First-principles data

We ran r²SCAN on monoclinic Na<sub>2</sub>MgRh<sub>2</sub>O<sub>6</sub> (space group C2/m) and found that its mean Bader basin volume (Na) is 8.0 Å³, its mean Bader basin volume (Mg) is 4.5 Å³, its mean Bader basin volume (Rh) is 11.1 Å³ and its mean Bader basin volume (O) is 13.9 Å³.

We ran r²SCAN+rVV10 on triclinic Na<sub>4</sub>Ge<sub>2</sub>Te<sub>5</sub> (space group P-1) and found that its mean Bader basin volume (Na) is 10.5 Å³, its mean Bader basin volume (Ge) is 20.2 Å³ and its mean Bader basin volume (Te) is 50.6 Å³.

When Na6OSI2 (space group Fm-3m) is calculated with r²SCAN, the mean Bader basin volume (Na) is 10.2 Å³, the mean Bader basin volume (O) is 23.8 Å³, the mean Bader basin volume (S) is 40.5 Å³ and the mean Bader basin volume (I) is 58.8 Å³.

When Na5NbO5 (space group C2/c) is calculated with r²SCAN, the mean Bader basin volume (Na) is 8.8 Å³, the mean Bader basin volume (Nb) is 10.8 Å³ and the mean Bader basin volume (O) is 19.1 Å³.